Simulation summary

formula  space group  method  remark  result
H$_6$Li$_2$O$_6$Pt  No. 147  r2SCAN+rVV10  -  conventional cell volume 110.0 Å³; number of atoms in the cell 15; volume per atom 7.330 Å³
tetragonal BFe$_2$  -  HSE  -  conventional cell volume (Z = 4) 114.6 Å³
AlO$_6$Sc$_2$Ti  No. 123  GGA-PBEsol  -  conventional cell volume (10 atoms) 102.1 Å³; volume per atom 10.21 Å³
HgTi$_6$Tl  No. 200  r²SCAN  -  conventional cell volume (Z = 1) 141.4 Å³; volume per atom 17.68 Å³
antifluorite Mg$_2$Pb  -  GGA-PBEsol  -  conventional cell volume 322.8 Å³; number of formula units Z 4; volume per atom 26.90 Å³
Fe$_2$Mn$_2$Pt$_3$  No. 44  r²SCAN  doubtful: it relaxed to a cell whose proportions differ from the given one's by over 8%  conventional cell volume 201.1 Å³; number of formula units Z 2
CoNiSn  No. 189  HSE  -  conventional cell volume (Z = 3) 122.6 Å³
AgBaO$_4$P  No. 82  OFR2  -  conventional cell volume 258.0 Å³; number of formula units Z 2
Hf$_3$NbRh$_2$  No. 123  PET-MAD-S 1.6 (machine-learned potential)  -  conventional cell volume 108.8 Å³; number of atoms in the cell 6
MgZnCdS2Se  Cc  PET-MAD-S 1.6 (machine-learned potential)  -  conventional cell volume 562.6 Å³; number of atoms in the cell 24; volume per atom 23.44 Å³
Au$_4$CeGaZn  No. 119  r²SCAN  -  conventional cell volume (Z = 2) 263.8 Å³; volume per atom 18.84 Å³
HfV2Si6  C222  MS-PBEl  -  conventional cell volume 248.1 Å³; number of atoms in the cell 18; volume per atom 13.78 Å³
MoTiCr2N4  P2/m  MACE-MPA-0 (machine-learned potential)  -  conventional cell volume (8 atoms) 72.50 Å³
dimorphite (As$_4$S$_3$)  No. 62  HSE06+D3  doubtful: the cell may not be fully relaxed  conventional cell volume 805.8 Å³; number of atoms in the cell 28; volume per atom 28.78 Å³
AlBCu$_2$S$_4$  No. 82  r²SCAN  -  conventional cell volume (16 atoms) 258.4 Å³
AlCu$_2$Ti  No. 99  GGA-PBE  -  conventional cell volume (Z = 1) 55.79 Å³
AgCdScTe$_3$  No. 1  r²SCAN  -  conventional cell volume (Z = 1) 206.9 Å³; volume per atom 34.48 Å³
CInNb$_2$  No. 160  HSE  -  conventional cell volume (hexagonal axes) 186.7 Å³; number of atoms in the cell 12
F$_3$Mo  No. 190  r²SCAN  -  conventional cell volume (16 atoms) 223.7 Å³; volume per atom 13.98 Å³
CrMoN$_2$  No. 25  SevenNet-0 (machine-learned potential)  -  conventional cell volume (Z = 1) 37.77 Å³
Os$_2$Sc$_3$Tl  No. 164  r²SCAN  -  conventional cell volume 109.1 Å³; number of formula units Z 1
Ni$_5$Ti  No. 65  r²SCAN  -  conventional cell volume 133.3 Å³; number of formula units Z 2
AuPt$_2$  No. 164  EAM (force field)  -  conventional cell volume (3 atoms) 47.37 Å³
Si$_2$Sr$_3$Zn$_4$  No. 12  GGA-PBEsol  -  conventional cell volume (18 atoms) 420.9 Å³; volume per atom 23.38 Å³